Computed values

At the DFT-r2SCAN level, the (100) surface of Sm4Re3Al5 (C2221) shows a workfunction of 4.03 eV.

At the DFT-r2SCAN level, hexagonal ordered Sn0.25Si0.75 (P6_3/mmc, No. 194) shows a ρ of 3.59 g/cm^3, a decomposition energy ΔE_d (compound minus competing phases) of 152 meV atom⁻¹, a cohesion energy of 4.16 eV/atom and a N(E_F) of 0.08 per eV per atom.

At the DFT-PBEsol level, an iridium dopant on a tin site in ilmenite-type CaSnO3 (site fraction 1/8) shows a computed energy separation between the highest filled and lowest empty states of 0.000 eV.

According to optB86b-vdW, tetragonal Sr4GeTe5 (I4/mmm, No. 139) has a computed minimum direct band gap of 1.223 eV.

According to DFT-r2SCAN, orthorhombic V2Co3B2 (Cmmm, No. 65) has an avg. Bader charge (V) of 1.22 e, an avg. Bader charge (Co) of -0.20 e and an avg. Bader charge (B) of -0.91 e.

At the r2SCAN+rVV10 level, a film of CaZn2As2(0001) on SrCN2(01-12) shows an interfacial work of separation of 0.663 J/m^2, a shortest nearest-neighbor distance across the interface of 2.17 Å and an interface dipole of 1.94 eV.

At the r2SCAN+rVV10 level, monoclinic Dy2Sb5 (P2_1/m, No. 11) shows a N(E_F) including spin-orbit coupling of 0.23 per eV per atom.

At the DFT-r2SCAN level, tetragonal Rb2PtH4 (P4_2/mnm, No. 136) shows a volume of 20.7 A^3/atom.

According to DFT-r2SCAN, tetragonal Cu2MgSnSe4 (P-42m, No. 111) has an electric field gradient (EFG) V_zz at copper nuclei of 1.83 ×10²¹ V/m², a (V_xx − V_yy)/V_zz at the Cu site of 0.38, a modulus of the copper nuclear quadrupole coupling e²Qq/h of 9.72 MHz, a highest NQR transition frequency for Cu of 4.97 MHz, an electric field gradient (EFG) V_zz at magnesium nuclei of 0.07 ×10²¹ V/m² and a (V_xx − V_yy)/V_zz at the Mg site of 0.00.

At the DD-r2SCANH level, rhombohedral CdCN2 (R-3m, No. 166) shows a computed minimum direct band gap of 4.362 eV.

According to r2SCAN+rVV10 with HSE06 band edges, Ag2GeS3(100) with a TaSi2(10-10) overlayer (remark: this method failed a lab check: a barrier's change between two metals on one substrate) has an E_c − E_F at the interface of 0.71 eV and an E_F − E_v at the interface of 0.91 eV.

At the PET-OMAD-S (machine-learned potential) level, trigonal MgPb2S3 (P3m1, No. 156) shows an E_form of -0.68 eV/atom.

According to DFT-r2SCAN, Sr2Pt4AgGa3 (P-4m2) has a density of states at the Fermi level of 0.43 per eV per atom.

At the r2SCAN+rVV10 level, cubic NaBiS2 (Fd-3m, No. 227) shows a G of 30 GPa and an elastic modulus of 75 GPa.

At the DFT-HSE06 level, a carbon dopant on an oxygen site in a-Al25Si12.5O62.5 (remark: this method failed its lab check; a learned potential made the glass; HSE06 spreads holes too much in silica) shows a σ[ε(+2/-1)] over sites, level referenced to the VBM of 0.22 eV.

According to r2SCAN+rVV10, monoclinic C14H8Br2F2O2 (P2_1/c, No. 14) has an average volume of carbon atoms by Bader partitioning of 9.9 Å³, an average volume of hydrogen atoms by Bader partitioning of 6.3 Å³, an average volume of oxygen atoms by Bader partitioning of 14.5 Å³, an average volume of bromine atoms by Bader partitioning of 34.4 Å³ and an average volume of fluorine atoms by Bader partitioning of 15.0 Å³.